TiWB3 (space group Cmcm) was studied in r2SCAN meta-GGA, where its cell volume (20 atoms) equals 184.6 Å³.

Within r2SCAN meta-GGA, VPtGe (space group P2₁/m) is found to have a cell volume of 86.89 Å³ and a number of atoms in the cell of 6.